- KPaF6 [No. 148]: DFT (r2SCAN) (remark: with a line 83% as strong at 179 cm⁻¹) frequency of the most intense Raman mode in the 120–400 cm⁻¹ range 232 1/cm